Calculated properties

| Formula | Symmetry | Case | expt. | Method | Remark | Result |
|---|---|---|---|---|---|---|
| Mg2Ir5Si3 | Cmc21 | - | - | DFT-r2SCAN | - | n(Ir 5d) per atom summed over filled states 8.2; EF-referenced center of mass of the occupied Ir 5d partial DOS -3.48 eV; n(Si 3p) per atom summed over filled states 3.0; EF-referenced center of mass of the occupied Si 3p partial DOS -5.11 eV |
| scandium indium selenide ScInSe2 | R-3m | - | - | r2SCAN+rVV10 | - | formation energy E_f of the most favorable swap defect between two different elements 2.33 eV |
| SrGdCuTeS2 | Cmcm | - | - | r2SCAN+rVV10 | - | volume per atom 25.8 Å^3/atom |
| La2Ir3PtAs4 | P-4m2 | - | - | DFT-r2SCAN | - | g(EF) 0.46 per eV per atom |
| AgGaSeS | Cc | hole transport | - | HSE06+SOC | - | maximum power factor divided by relaxation time at 300 K 12 ×10¹⁰ W/(m K² s); maximum power factor divided by relaxation time at 600 K 31 ×10¹⁰ W/(m K² s); maximum power factor divided by relaxation time at 900 K 45 ×10¹⁰ W/(m K² s) |
| Cu2ZnSnS2Se2 | C2 | - | - | SevenNet-l3i5 (machine-learned potential) | - | formation enthalpy -0.43 eV/atom |
| H-phase Ti2AlC | - | Mn-for-Al substitution (Mn_{Al}), 12.5% Mn | - | DFT-PBEsol | - | N(E) within ~0.4 eV of EF 0.504 states/eV per atom; electron spin polarization in an energy window around EF -1.43 %; total magnetic moment per cell 3.944 Bohr magnetons; maximum atom-resolved spin moment 3.650 Bohr magnetons |
| Ca-Y-Mg compound Ca4YMg5 | P4/mmm | - | - | DFT-r2SCAN | - | shear modulus 18.0 GPa; E 44.8 GPa; Poisson's ratio ν 0.24; mass density 2.01 g/cm3; K 29.2 GPa; universal anisotropy index A^U 2.8 |
| CuHgSeBr | Pmma | Se-on-Br antisite (Se_{Br}), site 2e at 0.25 0 0.49, in equilibrium with the phases into which the crystal would decompose | - | r2SCAN+rVV10 with HSE06 band edges | further charges may be stable | E_form at the VBM (q = 0) 1.09 eV; E_form at the VBM (q = -1) 1.58 eV |
| Si2N2O | Cmc21 | F on O's site next to a vacancy of N | - | DFT-HSE06 | F_O–v_N(0) can rearrange into a lower defect; F_O–v_N can rearrange into a lower defect | metastable charge-state transition level (1+/0) referenced to the VBM 2.13 eV; metastable charge-state transition level (1+/0) under the CBM 4.47 eV |
| C13H12BF2N3 | P-1 | - | - | r2SCAN+rVV10 | - | energy above the convex hull 213 meV/atom; cohesive energy 5.15 eV/atom; mass density 1.52 g/cm3 |
| ordered Mg0.25Hg0.75S | P-43m | Mg-on-Hg antisite (Mg_{Hg}), in the growth that favours it most | - | r2SCAN+rVV10 with HSE06 band edges | - | midgap formation energy -0.01 eV |
| lanthanum nickel manganese silicide La2Ni3MnSi4 | P-4m2 | on the lattice of La2Ni3MnGe4 | - | DFT-r2SCAN | - | Debye characteristic temperature from elastic data 389.4 K |
| thallium holmium sulfide TlHoS2 | R-3m | - | - | r2SCAN+SOC | - | intrinsic Seebeck coefficient at 900 K with DOS scattering 859 μV/K |
| calcium dialuminate | Pmn21 | - | - | DFT-r2SCAN | - | Al–O nearest-neighbor distance 1.72 Å; Ca–O nearest-neighbor distance 2.21 Å |
| molybdenum germanide Mo2Ge | I4/mcm | - | - | DFT-r2SCAN | - | bulk modulus B 226 GPa |
| pentaerythritol (C5H12O4) | - | at 6 GPa | - | rVV10 | - | CBM effective mass 0.81 mₑ |
| Ba3SiO | Pnma | - | - | r2SCAN+rVV10 | - | largest phonon frequency in the Brillouin zone 308 1/cm; average phonon frequency ⟨ω⟩ 130 1/cm; first-moment Debye temperature 249 K; largest phonon band gap 0 1/cm; zero-point vibrational energy (ZPVE) 24.2 meV/atom; specific heat cv at 298 K 0.262 kJ/(kg K) |
| strontium gold phosphide SrAu2P | I-4m2 | - | - | DFT-r2SCAN | - | DOS at the Fermi level (SOC included) 0.49 per eV per atom |
| Fe5Co6Si | Immm | - | - | r2SCAN+SOC | - | μ₀M_spin 2.17 T |
| Ba5Ge2N6 | C2/c | - | - | DFT-HSE06 | - | calculated bandgap 2.27 eV |
| cesium calcium bromide | Cmcm | (100) face, 8.6 Å film | - | PET-OMat-S (machine-learned potential) | - | surface energy σ 0.24 J/m^2 |
| MgGa | Pmma | - | - | DFT-r2SCAN | - | modulus of the gallium nuclear quadrupole coupling e²Qq/h 7.61 MHz; frequency of the uppermost Ga NQR line 3.84 MHz |
| SnSb2Te4 | R-3m | - | density 6.493 g/cm³ (trigonal, calculated from lattice parameters) | HSE06+D3 | - | calculated minimum direct band gap 0.22 eV; mass density 6.81 g/cm3; formation energy with respect to competing phases 0 meV/atom |